{"compound": "tetragonal In3Pt12Sb", "space_group": "P4/mmm, #123", "method": "r²SCAN", "electric field gradient (EFG) Vzz at antimony nuclei [×10²¹ V/m²]": 1.09, "EFG asymmetry parameter η at the Sb site": 0.00, "size of the Sb NMR quadrupolar coupling CQ [MHz]": 14.3, "highest nuclear quadrupole resonance frequency of antimony [MHz]": 4.28}
{"compound": "tetragonal silver indium diselenide", "method": "r2SCAN+SOC", "computed band gap Eg [eV]": 0.36, "lab value": "band gap 1.2 eV (chalcopyrite, direct)"}